crystal, space group, case, method, computed band gap [eV]
C₁₃H₁₅NO₅S, "P1̄, triclinic", -, r2SCAN+rVV10, 2.75
Ru₂IrCo₃Ni₂, "Pmmm, orthorhombic", -1.5% biaxial strain in the (001) plane, OFR2, 0.00